With r2SCAN, we obtain for Ag3BiO4 [I-42m] a unit cell volume (16 atoms) of 276.1 Å³.

Calculations on NdO2STi [P4/mmm] with PBE yield a unit cell volume of 75.93 Å³ and a number of atoms in the cell of 5.

With MACE-MPA-0+D3(BJ) (machine-learned potential), we obtain for OSn [Cmc2_1] (remark: doubtful: it relaxed to a cell whose proportions differ from the given one's by over 8%) a unit cell volume (Z = 8) of 289.9 Å³.

With PBEsol, we obtain for HfZrSn2Se8 [C2] a unit cell volume of 723.6 Å³ and a number of atoms in the cell of 24.